Calculated properties

Formula, Symmetry, Method, Specific heat (300 K) [kJ/(kg K)], Electronic contribution to the heat capacity [J/(mol K)]
NiSi2, Fm-3m, r²SCAN, 0.570, 0.6
cubic Hf₆Al₆N, #227, r²SCAN, 0.238, 4
Ti4Co7Ge6, Im-3m, r²SCAN, 0.384, 5
fcc Cu, -, r²SCAN, 0.383, 0.2
hexagonal Zr₅Ir₃, #193, r²SCAN, 0.195, 4.8
tetragonal LaRu₂Ge₂, #139, r²SCAN, 0.246, 1.5
h-ZrRuP, #189, r²SCAN, 0.314, 1.2
tetragonal InBi, #129, r2SCAN+rVV10, 0.155, 0.4
hexagonal CoNb₃S₆, #182, r²SCAN, 0.418, 2
cubic NdAg₂In, #225, r²SCAN, 0.216, 0.8
beta-WB, Cmcm, r²SCAN, 0.198, 0.6
RuB2, Pmmn, r²SCAN, 0.405, 0.3
WGe2, Pnma, r²SCAN, 0.215, 0.3
monoclinic Fe₂Al₉, #14, r²SCAN, 0.710, 3
tetragonal SrAg₂Ge₂, #139, r²SCAN, 0.281, 1.0
tetragonal TiVN₂, #123, r²SCAN, 0.599, 1.2
CoPtO₂ delafossite, -, r2SCAN+U, 0.246, 0.4
cubic Mg₃Ta₂Al₁₈, #227, r²SCAN, 0.580, 5
cubic Mg₃Mo₂Al₁₈, #227, r²SCAN, 0.705, 5
hexagonal TaSi₂, -, r²SCAN, 0.280, 0.6
trigonal Ge₂Sb₂Te₅, -, r2SCAN+rVV10, 0.219, 0.9
tetragonal MgPt₅As, #123, r²SCAN, 0.160, 2.1
Cu3Au-type TiPt₃, -, r²SCAN, 0.156, 1.2
tetragonal UFe₄Al₈, #139, r²SCAN, 0.439, 5